Simulation summary

Task: estimate the r²SCAN with HSE06 band edges result for a missing Ti atom in Bi2Ti2O7 (space group C2/m) (remark: further charges may be stable).
Answer: zero-phonon line for electron capture in charge state -1 2.41 eV and lattice relaxation energy for electron capture by the -1 charge state 1.71 eV

Task: estimate the r²SCAN with HSE06 band edges result for an O self-interstitial in TiSn9O20 (space group C2/m).
Answer: zero-phonon line for electron capture in charge state +1 2.38 eV, lattice relaxation energy for electron capture by the +1 charge state 0.97 eV, mean phonon energy of the q → q − 1 electron-capture transition with q = +1 67 meV, Huang–Rhys factor S (lower bound, electron capture, q = +1) 14.6, classical barrier for nonradiative electron capture in the +1 charge state 0.51 eV and peak photon energy emitted if electron capture by the +1 charge state is radiative 1.41 eV